Calculations on CaSn (space group I4/mmm) with r2SCAN yield a mean Bader basin volume (Ca) of 15.5 Å³ and a mean Bader basin volume (Sn) of 40.4 Å³.